{"formula": "Pb3Zn3(TeO6)(PO4)2", "sg": "P321", "xc": "HSE06", "volume of the unit cell [Å³]": 322.0, "number of atoms in the cell": 23}
{"formula": "α-MgCl2", "xc": "HSE06+D3", "unit cell volume (hexagonal axes, 9 atoms) [Å³]": 205.8}
{"formula": "TlMg2OsO6", "sg": "C2, no. 5", "xc": "PBE0", "volume of the conventional unit cell (40 atoms) [Å³]": 475.2, "volume per atom [Å³]": 11.88}
{"formula": "In2GaAlN4", "sg": "I-4, no. 82", "xc": "PBE", "conventional cell volume [Å³]": 214.3, "number of formula units Z": 2}
{"formula": "V4Mn3Co", "sg": "Pmmm, no. 47", "xc": "r2SCAN", "cell volume (Z = 1) [Å³]": 101.2}
{"formula": "Ca2PoTe", "sg": "P4/mmm", "xc": "PET-MAD-S 1.6 (machine-learned potential)", "volume of the unit cell [Å³]": 134.3, "number of formula units Z": 1}
{"formula": "AgNiPS4", "sg": "Pna21", "xc": "r²SCAN+rVV10", "cell volume [Å³]": 545.2, "number of formula units Z": 4}
{"formula": "Sr4Bi2O", "sg": "I4mm, no. 107", "xc": "r²SCAN+rVV10", "cell volume V (Z = 2) [Å³]": 437.2}
{"formula": "hexagonal Pt2Si", "xc": "PBEsol", "unit-cell volume [Å³]": 129.3, "number of atoms in the cell": 9}
{"formula": "Cu5Zn4In", "sg": "P4/mmm", "xc": "r2SCAN", "cell volume (10 atoms) [Å³]": 132.7}
{"formula": "CaRuGa2", "sg": "P4/mmm, no. 123", "xc": "SOGGA11", "unit cell volume (4 atoms) [Å³]": 75.27}
{"formula": "BaSrZr2As4O16", "sg": "C2/m, no. 12", "xc": "MACE-MPA-0 (machine-learned potential)", "cell volume [Å³]": 787.6, "number of formula units Z": 2}